Calculated properties

At the r2SCAN+rVV10 level, Gd3AlO6 in Cmc21 (remark: the magnetic order is undecided) shows a magnetic moment of 7.0 μB/formula unit.
According to MS-B86bl, rhombohedral rubidium dysprosium oxide (RbDyO2) in No. 166 (remark: other calculations of this phase find no net moment) has a total magnetic moment of 5.0 μB/formula unit.
According to r²SCAN, tetragonal Ti-Zn-Al compound Ti3Zn2Al2 in No. 139 (remark: the magnetic order is undecided) has a magnetic moment of 0.00 μB/formula unit.
According to GGA-PBE, ZrNbNi2Ge2 in Pm has a net moment of 0.00 μB/formula unit.
At the r²SCAN level, orthorhombic lead aluminum oxide (PbAl2O4) in No. 40 shows a magnetic moment of 0.00 μB/formula unit.
At the r²SCAN level, hexagonal Y-Co-Ni compound YCo3Ni2 in No. 191 shows a net magnetic moment of 5.78 μB per formula unit.
According to optB86b-vdW, monoclinic barium zinc gallium nitride (Ba4ZnGaN4) in No. 12 has a magnetic moment per formula unit of 0.00 μB.
At the GGA-PBEsol level, rhombohedral Ca-Ho-Al compound Ca4HoAl15 in No. 166 (remark: 4f moments left out) shows a magnetic moment per formula unit of 0.00 μB.
According to r2SCAN+U, FeSiO4 in I-4 has a magnetic moment of 0.00 μB/formula unit.
At the r²SCAN level, CaSiAs2S6 in P1 shows a magnetic moment of 0.00 μB per formula unit.
According to r2SCAN+U, La15YCu16O48 in Cm has a total spin moment of 0.00 μB/formula unit.
According to r2SCAN+rVV10, rhombohedral indium telluride (In3Te4) in No. 166 has a net magnetic moment of 0.00 μB/formula unit.
At the r²SCAN level, orthorhombic vanadium ruthenium silicide (V2Ru3Si) in No. 65 shows a total magnetic moment of 1.65 μB per formula unit.
At the r2SCAN+U level, Ni2Mn3Ti3O12 in R3 (remark: the magnetic order is undecided) shows a net magnetic moment of 11.0 μB per formula unit.
According to r2SCAN+rVV10, trigonal TaSeS in No. 164 (remark: the magnetic order is undecided) has a total spin moment of 0.76 μB per formula unit.
At the r²SCAN level, cubic silver chromium tin selenide (AgCr4SnSe8) in No. 216 shows a total spin moment per formula unit of 11.9 μB.
According to r²SCAN, monoclinic Ti-Ta-Nb compound Ti5Ta2Nb5 in No. 12 (remark: the magnetic order is undecided) has a magnetic moment per formula unit of 0.00 μB.
At the r2SCAN+rVV10 level, rhombohedral Ba-La-Bi compound Ba2La2Bi3 in No. 166 (remark: the magnetic order is undecided) shows a total spin moment of 0.93 μB per formula unit.
At the optB86b-vdW level, PdPtHfS6 in Cm shows a total magnetic moment per formula unit of 0.00 μB.
At the r2SCAN+rVV10 level, monoclinic Re2PI3 in No. 4 shows a net moment per formula unit of 0.00 μB.
At the GGA-PBEsol level, rhombohedral Mn-Fe compound MnFe in No. 166 shows a magnetic moment of 3.03 μB per formula unit.
At the TM level, TlRuCrO6 in P-31m (remark: another spin order may be lower) shows a total magnetic moment of 1.37 μB/formula unit.
At the r2SCAN+D4 level, monoclinic platinum telluride (PtTe5) in No. 10 shows a total magnetic moment per formula unit of 0.00 μB.
At the r2SCAN+rVV10 level, monoclinic lithium beryllium bromide (LiBeBr3) in No. 15 shows a total spin moment per formula unit of 0.00 μB.